Simulation summary

According to r²SCAN, Bi$_3$HfLa$_3$PbPt$_4$ in No. 215 has a shear modulus of 38 GPa and a Young's modulus of 101 GPa.
According to r²SCAN, Co$_2$Fe$_2$GaInTi$_2$ in No. 115 has a shear modulus of 84.1 GPa, a Young's modulus of 210 GPa, a Poisson ratio of 0.25, a density of 7.88 g/cm³, a hydrostatic bulk modulus of 139 GPa and a universal anisotropy index of 0.46.